r²SCAN gives Rh₄Sb₂Sr (P4₂/mnm) an orbital-resolved DOS at EF for Sr 4d (eV⁻¹ per Sr atom) of 0.24, an orbital-resolved DOS at EF for Rh 4d (eV⁻¹ per Rh atom) of 0.88, an orbital-resolved DOS at EF for Sb 5s (eV⁻¹ per Sb atom) of 0.048 and an orbital-resolved DOS at EF for Sb 5p (eV⁻¹ per Sb atom) of 0.24. r²SCAN gives Ca₃InIr (Fmmm) an orbital-resolved DOS at EF for Ca 3d (eV⁻¹ per Ca atom) of 0.35, an orbital-resolved DOS at EF for Ir 5d (eV⁻¹ per Ir atom) of 0.28, an orbital-resolved DOS at EF for In 5s (eV⁻¹ per In atom) of 0.052 and an orbital-resolved DOS at EF for In 5p (eV⁻¹ per In atom) of 0.89. r2SCAN+rVV10 gives CrNiTe₄ (C2/m) an orbital-resolved DOS at EF for Ni 3d (eV⁻¹ per Ni atom) of 0.26, an orbital-resolved DOS at EF for Cr 3d (eV⁻¹ per Cr atom) of 0.21, an orbital-resolved DOS at EF for Te 5s (eV⁻¹ per Te atom) of 0.011 and an orbital-resolved DOS at EF for Te 5p (eV⁻¹ per Te atom) of 0.41. r²SCAN predicts that Mn₂Pd₅Sb (Pbam) has an orbital-resolved DOS at EF for Mn 3d (eV⁻¹ per Mn atom) of 0.12, an orbital-resolved DOS at EF for Pd 4d (eV⁻¹ per Pd atom) of 0.28, an orbital-resolved DOS at EF for Sb 5s (eV⁻¹ per Sb atom) of 0.12 and an orbital-resolved DOS at EF for Sb 5p (eV⁻¹ per Sb atom) of 0.47. r²SCAN gives RhPdSi (F-43m) an orbital-resolved DOS at EF for Rh 4d (eV⁻¹ per Rh atom) of 0.56, an orbital-resolved DOS at EF for Pd 4d (eV⁻¹ per Pd atom) of 0.24 and an orbital-resolved DOS at EF for Si 3p (eV⁻¹ per Si atom) of 0.21. r²SCAN predicts that Cr₂FeMn (F4̄3m) has an orbital-resolved DOS at EF for Cr 3d (eV⁻¹ per Cr atom) of 0.56, an orbital-resolved DOS at EF for Mn 3d (eV⁻¹ per Mn atom) of 0.29 and an orbital-resolved DOS at EF for Fe 3d (eV⁻¹ per Fe atom) of 1.34. r²SCAN gives CLa₂Se (R3̄m) an orbital-resolved DOS at EF for La 5d (eV⁻¹ per La atom) of 0.023, an orbital-resolved DOS at EF for La 4f (eV⁻¹ per La atom) of 0.001, an orbital-resolved DOS at EF for C 2p (eV⁻¹ per C atom) of 0.088 and an orbital-resolved DOS at EF for Se 4p (eV⁻¹ per Se atom) of 0.009. r²SCAN predicts that MgPd₅ (Cmmm) has an orbital-resolved DOS at EF for Pd 4d (eV⁻¹ per Pd atom) of 1.10. r²SCAN predicts that AuPd₂Sn₂ (P3̄m1) has an orbital-resolved DOS at EF for Pd 4d (eV⁻¹ per Pd atom) of 0.17, an orbital-resolved DOS at EF for Au 5d (eV⁻¹ per Au atom) of 0.072, an orbital-resolved DOS at EF for Sn 5s (eV⁻¹ per Sn atom) of 0.057 and an orbital-resolved DOS at EF for Sn 5p (eV⁻¹ per Sn atom) of 0.30. r²SCAN predicts that ZrGa2-type Al₂Ti has an orbital-resolved DOS at EF for Ti 3d (eV⁻¹ per Ti atom) of 0.79 and an orbital-resolved DOS at EF for Al 3p (eV⁻¹ per Al atom) of 0.10. r²SCAN predicts that AuBa₂Pd₄Sn₃ (P4̄m2) has an orbital-resolved DOS at EF for Ba 5d (eV⁻¹ per Ba atom) of 0.55, an orbital-resolved DOS at EF for Pd 4d (eV⁻¹ per Pd atom) of 0.27, an orbital-resolved DOS at EF for Au 5d (eV⁻¹ per Au atom) of 0.11, an orbital-resolved DOS at EF for Sn 5s (eV⁻¹ per Sn atom) of 0.051 and an orbital-resolved DOS at EF for Sn 5p (eV⁻¹ per Sn atom) of 0.81. r²SCAN predicts that MnNi₅Zn₄ (P4/mmm) has an orbital-resolved DOS at EF for Mn 3d (eV⁻¹ per Mn atom) of 0.23, an orbital-resolved DOS at EF for Ni 3d (eV⁻¹ per Ni atom) of 0.42 and an orbital-resolved DOS at EF for Zn 3d (eV⁻¹ per Zn atom) of 0.009. r²SCAN gives AlMg₃Y₄ (R3̄m) an orbital-resolved DOS at EF for Y 4d (eV⁻¹ per Y atom) of 1.33 and an orbital-resolved DOS at EF for Al 3p (eV⁻¹ per Al atom) of 0.33. r²SCAN predicts that AlCuZr₆ (I4/mmm) has an orbital-resolved DOS at EF for Zr 4d (eV⁻¹ per Zr atom) of 0.96, an orbital-resolved DOS at EF for Cu 3d (eV⁻¹ per Cu atom) of 0.16 and an orbital-resolved DOS at EF for Al 3p (eV⁻¹ per Al atom) of 0.63. r²SCAN predicts that AsCaRu₂Si (I4mm) has an orbital-resolved DOS at EF for Ca 3d (eV⁻¹ per Ca atom) of 0.40, an orbital-resolved DOS at EF for Ru 4d (eV⁻¹ per Ru atom) of 0.77, an orbital-resolved DOS at EF for Si 3p (eV⁻¹ per Si atom) of 0.20, an orbital-resolved DOS at EF for As 4s (eV⁻¹ per As atom) of 0.049 and an orbital-resolved DOS at EF for As 4p (eV⁻¹ per As atom) of 0.23. r²SCAN gives Ag₂Ba₂Mg (C2/m) an orbital-resolved DOS at EF for Ba 5d (eV⁻¹ per Ba atom) of 0.95 and an orbital-resolved DOS at EF for Ag 4d (eV⁻¹ per Ag atom) of 0.027.